DFT results

HfTiN<sub>2</sub>Br<sub>2</sub> (space group Pmm2) by r2SCAN+rVV10 shifted to the HSE06 gap -> n<sub>a</sub>(589 nm) 3.27, RI at 589 nm (along b) 2.79, c-axis refractive index at 589 nm 2.32